Within PET-OMat-S (machine-learned potential), Sc₂PdSb₃ in P-4m2 is found to have a lowest optical phonon at the zone centre (negative if imaginary) of 28.44 cm⁻¹.

Cu2SnSb in P-6m2 was studied in PET-OMat-S (machine-learned potential), where its lowest optical phonon at the zone centre (negative if imaginary) equals 89.10 cm⁻¹.

gallium(III) chloride in P-1 was studied in SevenNet-0+D3(BJ) (machine-learned potential), where its lowest optical phonon at the zone centre (negative if imaginary) equals 36.57 cm⁻¹.

Within PET-OMat-S (machine-learned potential), Sr₂Mg₂HfScPt₄ in C222 is found to have a lowest optical phonon at the zone centre (negative if imaginary) of 62.57 cm⁻¹.

Within r²SCAN, SrPb₃S₄ in R-3m (uniaxially strained by -1% along [1-100]) is found to have a lowest optical phonon at the zone centre (negative if imaginary) of 33.02 cm⁻¹.

Within r²SCAN, CaIn₂SnO₆ in R3 (P = 12 GPa) is found to have a lowest optical phonon at the zone centre (negative if imaginary) of 143.5 cm⁻¹.

Within r²SCAN, SrK₂SiS₃Se in P1 is found to have a lowest optical phonon at the zone centre (negative if imaginary) of 66.66 cm⁻¹, a mean electronic relative permittivity of 3.950 and a long-wavelength refractive index (mean over directions) of 1.987.

Within r²SCAN, Au₂MgSiTe₄ in I-4 is found to have a lowest optical phonon at the zone centre (negative if imaginary) of 11.11 cm⁻¹.

Mn₂CoAl in F-43m (uniaxially strained by +0.5% along [001]) was studied in r²SCAN, where its lowest optical phonon at the zone centre (negative if imaginary) equals 168.3 cm⁻¹.

Within HSE, Cs₂NaZnF₆ in Fm-3m is found to have a lowest optical phonon at the zone centre (negative if imaginary) of -410.0 cm⁻¹.

Within GGA-PBEsol, CuAgPO₃ in Pc is found to have a lowest optical phonon at the zone centre (negative if imaginary) of 30.37 cm⁻¹.

Within GGA-PBEsol, ordered In₀.₅Ga₀.₂₅Al₀.₂₅As in P3m1 is found to have a lowest optical phonon at the zone centre (negative if imaginary) of 36.15 cm⁻¹.

Sr₂CaRuS₆ in I4/m was studied in SevenNet-0 (machine-learned potential), where its lowest optical phonon at the zone centre (negative if imaginary) equals -42.23 cm⁻¹.

Within HSE, Ru₂Si in Fm-3m (P = 12 GPa) is found to have a lowest optical phonon at the zone centre (negative if imaginary) of 183.2 cm⁻¹.

Within GGA-PBEsol, PbAgBi in P63mc is found to have a lowest optical phonon at the zone centre (negative if imaginary) of 35.84 cm⁻¹.

As measured, CsScS2O8 (trigonal, anhydrous alum type, P321) has a refractive index of 1.558 (single crystal, at 589 nm, in the basal plane). CsScS₂O₈ in P-3m1 was studied in r2SCAN+D3(BJ)-ATM, where its lowest optical phonon at the zone centre (negative if imaginary) equals -86.92 cm⁻¹, its mean electronic relative permittivity equals 2.506, its long-wavelength refractive index (mean over directions) equals 1.583 and its birefringence (extraordinary less ordinary index) equals -0.037.